First-principles data

- tetragonal BaSr₂Ca₂F₁₀ in I4/mmm, tetragonal: DFT-r2SCAN mean net atomic charge of Ba from Bader analysis 1.70 e, mean net atomic charge of Sr from Bader analysis 1.72 e, mean net atomic charge of Ca from Bader analysis 1.71 e, mean net atomic charge of F from Bader analysis -0.86 e
- tetragonal Sc₄Ir₃Ag in P4/mmm, tetragonal, neutral Vac(Ir) center (8-fold site), supercell size: 32 atoms: DFT-PBEsol electronic DOS in a window of about ±0.4 eV centered on the Fermi energy 0.597 states/eV per atom
- monoclinic CuO (copper monoxide) in C2/m, monoclinic: r²SCAN+U net magnetization 0.00 μB per atom
- FrAgS in Cmcm: DFT-PBEsol a 7.141 Å, lattice constant b 9.104 Å, lattice constant c 6.326 Å
- trigonal Ra₃MnTa₂O₉ in P3̄m1, trigonal: r²SCAN+U average spin moment per Mn atom including induced moments 5 Bohr magnetons
- monoclinic CaN₆ in P2₁/m, monoclinic: SOGGA11-X calculated smallest valence-to-conduction band gap at the same k-point 6.567 eV
- monoclinic Pb₃HfTi₂O₉ in Pm, monoclinic: WC (remark: doubtful: it includes the strain energy of another functional's geometry) E_form -2.44 eV per atom
- cubic Fe₁₅Ni in Pm3̄m, cubic: DFT-r2SCAN electric field gradient V_zz at Ni 0.00 ×10²¹ V/m²
- Ti4TaAl5 in P4/mmm: DFT-PBEsol E_form -0.37 eV per atom
- trigonal ZrTa₄Nb in P3̄m1, trigonal: DFT-r2SCAN interband part of Im ε(ω) at a photon energy of 0.5 eV 89, interband part of Im ε(ω) at a photon energy of 0.75 eV 25, interband part of Im ε(ω) at a photon energy of 1 eV 16, interband part of Im ε(ω) at a photon energy of 1.25 eV 13, interband part of Im ε(ω) at a photon energy of 1.5 eV 10, interband part of Im ε(ω) at a photon energy of 2 eV 6.1
- orthorhombic BaSr₂ZrO₅ in Immm, orthorhombic, valence-band holes: HSE06+SOC thermoelectric power (TEP) at 900 K with doping of 1e+18 per cubic centimetre 841 μV K⁻¹, thermoelectric power (TEP) at 900 K with doping of 1e+19 per cubic centimetre 643 μV K⁻¹, thermoelectric power (TEP) at 900 K with doping of 1e+20 per cubic centimetre 444 μV K⁻¹, thermoelectric power (TEP) at 900 K with doping of 1e+21 per cubic centimetre 246 μV K⁻¹
- L12 TiIr₃ in Pm3̄m, cubic: DFT-r2SCAN resistivity temperature coefficient α at 300 K 0.36 % per K, specific electrical resistance at 77 K 1.9 micro-ohm cm, resistivity of a 8 nm nanowire along the most favorable of the three axes at 300 K 25 micro-ohm cm, current-weighted electron mean free path at 300 K 7.7 nm, Drude relaxation time at 300 K 10 fs, Wiedemann–Franz estimate of κ_e at T = 300 K 55 W/(m·K)
- tetragonal YTiIr₂Ga in I4̄m2, tetragonal: DFT-r2SCAN modulus of elasticity in shear 26.3 GPa, elastic modulus 74.7 GPa, Poisson's ratio 0.42, crystal density 10.7 g/cm³, modulus of hydrostatic compression 154 GPa, universal elastic anisotropy index 1.7
- NaLi2Ni(CO3)(PO4) in P21: r²SCAN+U average QTAIM atomic volume of Na 8.0 Å³, average QTAIM atomic volume of Li 3.4 Å³, average QTAIM atomic volume of Ni 9.2 Å³, average QTAIM atomic volume of C 3.4 Å³, average QTAIM atomic volume of P 2.8 Å³, average QTAIM atomic volume of O 14.9 Å³
- AgSbSe2 in Cm: r²SCAN+rVV10 V/N 24.4 Å^3/atom
- γ-YPS in P2₁/c, monoclinic, Cr(Y) center, growth conditions most conducive to defect formation: r²SCAN with HSE06 band edges defect formation energy at the valence band maximum (q = +3) -0.88 eV, defect formation energy at the valence band maximum (q = +2) -0.97 eV, defect formation energy at the valence band maximum (q = +1) -0.42 eV, defect formation energy at the valence band maximum (q = 0) 1.00 eV, defect formation energy at the valence band maximum (q = -1) 5.56 eV, defect formation energy at the valence band maximum (q = -2) 12.15 eV
- GaPO₄(101̄2) on a Ca₄Bi₂O(001) substrate: r²SCAN+rVV10 with HSE06 band edges barrier height for holes going from GaPO₄ to Ca₄Bi₂O -4.54 eV, barrier height for electrons going from Ca₄Bi₂O to GaPO₄ 1.25 eV
- tetragonal Y₅Cu₄Ga in P4/mmm, tetragonal: optB88-vdW electronic DOS in a window of about ±0.2 eV centered on the Fermi energy 0.629 states/eV per atom
- triclinic GeAt₄O₁₂ in P1̄, triclinic, Ge(At) center, 2i Wyckoff site with reduced coordinates (0.01, 0.72, 0.33): r²SCAN with HSE06 band edges zero-phonon line (ZPL) for hole capture at q = -2 2.23 eV, d_FC (hole capture, initial charge state -2) 1.23 eV, average phonon energy for hole capture in charge state -2 32 meV, classical hole capture barrier from the configuration coordinate diagram (initial charge -2) 0.20 eV, luminescence band maximum for radiative capture of a hole by the defect with charge -2 0.99 eV, 300 K emission peak width (FWHM) for capture of a VBM hole by the -2 charge state 0.63 eV
- pseudowollastonite-type BaGeO3 in C2/c: DFT-HSE06 calculated bandgap energy 5.43 eV
- tetragonal Ti₄CdAu in P4/mmm, tetragonal, m/n superlattice, m = 1, n = 1: DFT-r2SCAN E_form -0.23 eV per atom
- monoclinic Cd₂PdBr₈ in C2/m, monoclinic: r²SCAN+rVV10 m_h* at 25° from [101] 1.3 mₑ, m*_h,b 1.6 mₑ, m_h* at 13° from [101̄] 6.4 mₑ
- SnHgSe2, sheet: HSE06+D3(BJ) calculated smallest valence-to-conduction band gap at the same k-point 0.886 eV
- orthorhombic CaCu₃PdZn₂ in Fmm2, orthorhombic: DFT-PBEsol (remark: doubtful) electronic DOS in a window of about ±0.2 eV centered on the Fermi energy 0.357 states/eV per atom